Calculated properties

I4/mmm TaNi2(110) on Fd-3m Ge(111) | r2SCAN+rVV10 (remark: this method failed a lab check: work of separation) | work of separation: 2.89 J/m²
rhombohedral GeTe(11-20) with a MgTiO$_{3}$(10-14) overlayer | r2SCAN+rVV10 | work of separation: 0.574 J/m² | shortest distance across: 1.90 Å | interface dipole: -0.102 eV
RbTmS$_{2}$(10-14) with an InGaP$_{2}$(100) [zincblende (110)] overlayer | r2SCAN+rVV10 | work of separation: 0.64 J/m² | shortest distance across: 2.63 Å | interface dipole: 1.57 eV
MgO(100) with a TiW(100) [bcc (100)] overlayer | r2SCAN+rVV10 (remark: this method failed a lab check: work of separation) | work of separation: 1.03 J/m²
Cmce Ga(001) on P42/mnm Ti2N(110) | r2SCAN+rVV10 | work of separation: 3.89 J/m² | shortest distance across: 2.60 Å | contact potential: 0.829 eV
SrO(100) with an Ag(100) overlayer | r2SCAN+rVV10 (remark: this method failed a lab check: work of separation) | work of separation: 0.686 J/m²
monoclinic MoO$_{2}$(10-1) with a Pd$_{7}$Se$_{2}$(100) overlayer, coincidence cell 2 | r2SCAN+rVV10 | work of separation: 1.19 J/m² | shortest distance across: 2.08 Å | contact potential: 0.334 eV
NaInS$_{2}$(10-14) with a Ge(110) overlayer, coincidence cell 2 | r2SCAN+rVV10 | work of separation: 0.652 J/m² | shortest distance across: 2.34 Å | interface dipole: 1.33 eV
Bi$_{12}$SiO$_{20}$(110) with an Al(110) overlayer, coincidence cell 3 | r2SCAN+rVV10 (remark: this method failed a lab check: work of separation) | work of separation: 1.65 J/m²
Mo$_{2}$C(010) with a CoSi$_{2}$(110) overlayer | r2SCAN+rVV10 | work of separation: 4.10 J/m² | shortest distance across: 1.90 Å | contact potential: 0.656 eV
ScPO$_{4}$(110) with a TaB(010) overlayer | r2SCAN+rVV10 (remark: this method failed a lab check: work of separation) | work of separation: 1.76 J/m²
interface between Sb(0001) and zabuyelite-structured Li$_{2}$CO$_{3}$(001) | r2SCAN+rVV10 (remark: this method failed a lab check: a work of adhesion's change between two substrates) | work of separation: 0.21 J/m² | work of adhesion (at most twice the metal's surface energy): 0.21 J/m² | contact angle: 107 degrees
Pm-3m VIr3(100) on Immm Li2PdO2(001) | r2SCAN+rVV10 (remark: this method failed a lab check: work of separation) | work of separation: 1.69 J/m²
interface between Mo(110) and thortveitite-structured Sc$_{2}$Si$_{2}$O$_{7}$(110) | r2SCAN+rVV10 (remark: this method failed a lab check: a work of adhesion's change between two substrates) | work of separation: 1.43 J/m² | work of adhesion (at most twice the metal's surface energy): 1.43 J/m² | contact angle: 125 degrees
BP(110) with a Cu(110) overlayer | r2SCAN+rVV10 (remark: this method failed a lab check: work of separation) | work of separation: 2.35 J/m²
trigonal La$_{2}$O$_{3}$(01-11) with a CdP$_{2}$(100) overlayer | r2SCAN+rVV10 | work of separation: 0.63 J/m² | shortest distance across: 2.26 Å | interface dipole: 1.29 eV
interface between Ru(0001) and anti-CdI2-structured Ta$_{2}$C(01−12) | r2SCAN+rVV10 | work of separation: 4.49 J/m² | work of adhesion (at most twice the metal's surface energy): 4.49 J/m² | contact angle: 67.4 degrees | spacing: 1.92 Å
orthorhombic BaTiO$_{3}$(010) with a KBiS$_{2}$(10-14) overlayer | r2SCAN+rVV10 | work of separation: 0.563 J/m² | shortest distance across: 2.29 Å | interface dipole: -0.164 eV
KBrO$_{3}$(11-20) with a SnO$_{2}$(101) overlayer | r2SCAN+rVV10 | work of separation: 0.917 J/m² | shortest distance across: 2.11 Å | interface dipole: 1.69 eV
P4/mbm Hf3Si2(100) on Fm-3m ErAs(100) | r2SCAN+rVV10 | work of separation: 1.75 J/m² | shortest distance across: 2.53 Å | contact potential: -0.60 eV
P-4m2 HgCdTe2(001) [zincblende (100)] on Pnma YF3(010) | r2SCAN+rVV10 | work of separation: 0.22 J/m² | shortest distance across: 2.79 Å | interface dipole: 0.00 eV
Pm-3m YbHg(110) on P-4m2 InGaSb2(112) [zincblende (110)] | r2SCAN+rVV10 (remark: this method failed a lab check: work of separation) | work of separation: 1.40 J/m²
Sr$_{3}$Ti$_{2}$O$_{7}$(001) with a Pt(100) overlayer, coincidence cell 2 | r2SCAN+rVV10 (remark: this method failed a lab check: work of separation) | work of separation: 1.41 J/m²
Au(001) on OsB2(110) (ruthenium diboride structure) | r2SCAN+rVV10 | work of separation: 2.78 J/m² | work of adhesion (at most twice the metal's surface energy): 2.78 J/m² | contact angle: 4 degrees | spacing: 1.98 Å